DFT results

## NH5VSe2O7 (P21/m)
r²SCAN+U results
total spin moment per formula unit: 0.00 μB

## LaBi7Ti6O24 (P1)
DFT-HSE06 results
net moment per formula unit: 0.00 μB

## Ca3PbTi4O12 (R-3)
DFT-r2SCAN results
total magnetic moment per formula unit: 0.00 μB

## L12 YPd3
r²SCAN+D4 results
total magnetic moment: 0.00 μB per formula unit

## CsNiUSe3 (Cmcm)
r²SCAN+rVV10 results
magnetic moment: 1.00 μB per formula unit

## CuZn3RhO5 (P3m1)
DFT-r2SCAN results
total spin moment per formula unit: 0.00 μB

## CoMnO3(OH) (P21)
DFT-r2SCAN results
magnetic moment: 0.00 μB/formula unit

## KTh2Ga2Ge2N2 (P-3m1)
r²SCAN+rVV10 results
remark: the magnetic order is undecided
magnetic moment: 0.57 μB per formula unit

## Co2ZnIn (Pmmm)
DFT-r2SCAN results
net moment: 3.10 μB/formula unit

## SrFeScO4 (P21/m)
r²SCAN+U+rVV10 results
total spin moment per formula unit: 0.00 μB

## RbVWBr6 (P3)
r²SCAN+U+rVV10 results
total spin moment: 0.00 μB/formula unit

## Ba2(C3O3N3)(OCN) (P-1)
DFT-HSE06 results
magnetic moment: 0.00 μB per formula unit